With HSE06+D3, we obtain for F<sub>7</sub>N<sub>2</sub>O<sub>2</sub>RbZn<sub>2</sub> in #12 a total spin moment of 0.00 μB per formula unit. With GGA-PBEsol, we obtain for Lu<sub>7</sub>Ni<sub>2</sub>Te<sub>2</sub> in #44 a total spin moment of 0.00 μB per formula unit. Calculations on NiO<sub>10</sub>P<sub>2</sub>V<sub>2</sub> in #14 with r²SCAN+U yield a total spin moment of 0.00 μB per formula unit. With r²SCAN, we obtain for BiMgS2Br in C2/m a total spin moment of 0.00 μB per formula unit. With r²SCAN+U, we obtain for Ca<sub>3</sub>O<sub>6</sub>W in #148 a total spin moment of 0.00 μB per formula unit. Calculations on In<sub>2</sub>PdYb in #63 with r²SCAN yield a total spin moment of 0.00 μB per formula unit. Calculations on GeO<sub>5</sub>Ru<sub>2</sub> in #31 with r²SCAN yield a total spin moment of 0.34 μB per formula unit. Calculations on Al<sub>4</sub>Co<sub>6</sub>TaTi in #25 with optB86b-vdW (remark: another spin order may be lower) yield a total spin moment of 2.8 μB per formula unit. With DFT-LDA, we obtain for CsCl-type HfRh a total spin moment of 0.00 μB per formula unit. With r²SCAN+rVV10, we obtain for OsPSb in #14 a total spin moment of 0.00 μB per formula unit. With GGA-PBEsol, we obtain for FeN<sub>2</sub>Na<sub>2</sub> in #72 a total spin moment of 0.00 μB per formula unit. Calculations on CoLi<sub>3</sub>MnNiO<sub>6</sub> in #5 with MS2 yield a total spin moment of 1.00 μB per formula unit. Calculations on LaOs in #194 with r²SCAN yield a total spin moment of 0.00 μB per formula unit. With DFT-LDA, we obtain for Co<sub>2</sub>CuFe<sub>2</sub>Ni<sub>7</sub> in #115 (remark: another spin order may be lower) a total spin moment of 12.22 μB per formula unit. Calculations on LiPd2Sb in Fm-3m with r²SCAN+rVV10 yield a total spin moment of 0.00 μB per formula unit. Calculations on SSb<sub>2</sub> in #11 with r²SCAN+rVV10 yield a total spin moment of 0.00 μB per formula unit. Calculations on defect chalcopyrite Ga<sub>2</sub>Se<sub>4</sub>Zn in #82 with r²SCAN+rVV10 yield a total spin moment of 0.00 μB per formula unit. With HSEsol, we obtain for C<sub>2</sub>O<sub>6</sub>Ti in #147 a total spin moment of 0.00 μB per formula unit. Calculations on S<sub>8</sub>Ta<sub>2</sub>TiV in #10 with BEEF-vdW (remark: another spin order may be lower) yield a total spin moment of 1.72 μB per formula unit. Calculations on rhombohedral FeLaO<sub>3</sub> in #167 with DFT-LDA (remark: other calculations of this phase find no net moment) yield a total spin moment of 3.94 μB per formula unit. With r²SCAN, we obtain for GdO<sub>8</sub>V<sub>2</sub>Y in #119 a total spin moment of 7.00 μB per formula unit. Calculations on CoPd<sub>9</sub>V<sub>2</sub> in #123 with r²SCAN (remark: other calculations of this phase find no net moment) yield a total spin moment of 5.34 μB per formula unit. With r²SCANh, we obtain for BClCuLu<sub>3</sub>S<sub>6</sub> in #186 a total spin moment of 0.00 μB per formula unit. With r²SCAN0, we obtain for BaO<sub>2</sub>Zn in #152 a total spin moment of 0.00 μB per formula unit.